r2SCAN meta-GGA gives ScZr9O20 (P1) a hull distance of 74 meV per atom, a cohesive energy of 7.35 eV/atom, a D(E_F) of 0.24 per eV per atom, a bare electronic specific heat coefficient γ of 17.1 mJ/(mol K²) and a ρ of 5.81 g/cm^3.
PBEsol+DMFT predicts that La4CoBi2 (Cmmm) has a coefficient of the T-linear term in the electronic heat capacity of 13.804 mJ/(mol K²).
DFT (PBEsol) gives MgSi2 (R-3m) a lowest zone-center optical phonon frequency (negative if imaginary) of 173.7 1/cm, a mean coefficient of linear thermal expansion at T = 300 K of 13.57 10⁻⁶/K, a CTE perpendicular to c at 300 K of 6.663 10⁻⁶/K, a linear thermal expansion coefficient parallel to the c axis at 300 K of 27.40 10⁻⁶/K, a thermodynamic Grüneisen parameter γ_th at 300 K of 1.400 and a constant-pressure heat capacity at 300 K of 67.38 J/(mol K).
r2SCAN+rVV10 gives wurtzite gallium antimonide (GaSb) a phonon entropy at 50 K of 12.2 J/(mol K), a phonon entropy at 100 K of 30.2 J/(mol K), a phonon entropy at 200 K of 58.0 J/(mol K), a phonon entropy at 298 K of 76.4 J/(mol K), a phonon entropy at 600 K of 110.2 J/(mol K) and a phonon entropy at 1000 K of 135.6 J/(mol K). Measurements on GaSb (F-43m) find a standard entropy of 77.36 J/(mol K) (298 K).
r2SCAN meta-GGA predicts that AgPd4Se8 (F-43m) has a hull distance of 36 meV per atom, a cohesive energy of 3.31 eV/atom, a D(E_F) of 0.45 per eV per atom, a bare electronic specific heat coefficient γ of 13.8 mJ/(mol K²) and a ρ of 6.47 g/cm^3.
r2SCAN meta-GGA gives Mg12PdIn3 (P4/mmm) a hull distance of 29 meV per atom, a cohesive energy of 2.15 eV/atom, a D(E_F) of 0.38 per eV per atom, a bare electronic specific heat coefficient γ of 14.2 mJ/(mol K²) and a ρ of 3.64 g/cm^3.
r2SCAN meta-GGA predicts that HT-YbPdSb has a hull distance of 0.0 meV per atom, a cohesive energy of 3.96 eV/atom, a D(E_F) of 0.91 per eV per atom, a bare electronic specific heat coefficient γ of 6.42 mJ/(mol K²), a ρ of 10.07 g/cm^3 and a ΔH_f (incl. SOC) of -1.077 eV/atom. In the lab, YbPdSb (F-43m) shows a Sommerfeld coefficient of 471 mJ/(mol K²) (heavy-fermion low-temperature C/T).
r2SCAN meta-GGA gives Mg6PdGa3 (P2_1/m) a hull distance of 49 meV per atom, a cohesive energy of 2.53 eV/atom, a D(E_F) of 0.27 per eV per atom, a bare electronic specific heat coefficient γ of 6.4 mJ/(mol K²) and a ρ of 4.15 g/cm^3.
PBEsol+DMFT gives Sc6Co3AsP2 (C2) a coefficient of the T-linear term in the electronic heat capacity of 30.37 mJ/(mol K²).
r2SCAN meta-GGA predicts that PuNi3-type PrNi3 has a hull distance of 6 meV per atom, a D(E_F) of 0.75 per eV per atom, a bare electronic specific heat coefficient γ of 7.08 mJ/(mol K²), a ρ of 8.78 g/cm^3 and a non-4f contribution to the total magnetic moment of 0.53 μB per formula unit.
r2SCAN+rVV10 gives LaPS4 (I4_1/acd) a constant-volume heat capacity (Cv, 50 K) of 34.8 J/(mol K), a constant-volume heat capacity (Cv, 100 K) of 73.8 J/(mol K), a constant-volume heat capacity (Cv, 200 K) of 112.2 J/(mol K), a constant-volume heat capacity (Cv, 298 K) of 129.0 J/(mol K), a constant-volume heat capacity (Cv, 600 K) of 143.4 J/(mol K) and a constant-volume heat capacity (Cv, 1000 K) of 147.6 J/(mol K).
r2SCAN+U gives Cu3GeO4 (I-42m) a hull distance of 107 meV per atom, a D(E_F) of 0.18 per eV per atom, a bare electronic specific heat coefficient γ of 3.44 mJ/(mol K²) and a ρ of 5.78 g/cm^3.
PBEsol+DMFT predicts that Nb2MoO6 (P-31m) (P-31m ordering, 33% unlike pairs) has a coefficient of the T-linear term in the electronic heat capacity of 8.028 mJ/(mol K²).
r2SCAN meta-GGA predicts that NiRh4Cu (P4/mmm) has a hull distance of 64 meV per atom, a cohesive energy of 4.99 eV/atom, a D(E_F) of 1.30 per eV per atom, a bare electronic specific heat coefficient γ of 18.42 mJ/(mol K²) and a ρ of 11.36 g/cm^3.
r2SCAN+DMFT at 600 K with a fixed double counting predicts that Mg3NbFeCo (F-43m) (double counting: fixed, bands: r2scan, kelvin: 600) has a percentage of magnetic-ion-derived states at the poorer edge of the DMFT gap E_g, reported as 0 if E_g is zero or set by a wide band of 0.00 % and an electronic heat capacity coefficient by DMFT of 25.2 mJ/(mol K²).
PBEsol+DMFT gives TiNbZn6 (P4/mmm) a coefficient of the T-linear term in the electronic heat capacity of 13.248 mJ/(mol K²).
r2SCAN+rVV10 predicts that PaSe2S (P2_1/m) has a hull distance of 0.0 meV per atom, a cohesive energy of 5.27 eV/atom, a D(E_F) of 0.56 per eV per atom, a bare electronic specific heat coefficient γ of 5.32 mJ/(mol K²), a ρ of 7.17 g/cm^3 and a ΔH_f (incl. SOC) of -1.456 eV/atom.
r2SCAN+rVV10 gives FeGeAsO (P4/nmm) a hull distance of 460 meV per atom, a cohesive energy of 4.06 eV/atom, a D(E_F) of 0.25 per eV per atom, a bare electronic specific heat coefficient γ of 2.40 mJ/(mol K²) and a ρ of 4.84 g/cm^3.
r2SCAN meta-GGA predicts that MgZnGaAl2 (I4mm) has a hull distance of 36 meV per atom, a cohesive energy of 2.70 eV/atom, a D(E_F) of 0.21 per eV per atom, a bare electronic specific heat coefficient γ of 2.50 mJ/(mol K²) and a ρ of 3.94 g/cm^3.
PBEsol+DMFT gives Nb6AlBi (Pm-3) a coefficient of the T-linear term in the electronic heat capacity of 35.944 mJ/(mol K²).
r2SCAN meta-GGA gives TiCrC (P-62m) a hull distance of 300 meV per atom, a cohesive energy of 5.62 eV/atom, a D(E_F) of 0.21 per eV per atom, a bare electronic specific heat coefficient γ of 1.50 mJ/(mol K²) and a ρ of 6.09 g/cm^3.
r2SCAN meta-GGA gives Sc4IrZn3 (P4/mmm) a hull distance of 1 meV per atom, a cohesive energy of 4.07 eV/atom, a D(E_F) of 0.65 per eV per atom, a bare electronic specific heat coefficient γ of 12.24 mJ/(mol K²), a ρ of 6.60 g/cm^3 and a ΔH_f (incl. SOC) of -0.607 eV/atom.
PBEsol+DMFT predicts that Nb2Pd (I4/mcm) has a coefficient of the T-linear term in the electronic heat capacity of 10.386 mJ/(mol K²).
r2SCAN meta-GGA predicts that Ta5Pd (Cmmm) has a hull distance of 61 meV per atom, a cohesive energy of 7.39 eV/atom, a D(E_F) of 0.86 per eV per atom, a bare electronic specific heat coefficient γ of 12.12 mJ/(mol K²), a ρ of 16.09 g/cm^3 and a ΔH_f (incl. SOC) of -0.078 eV/atom.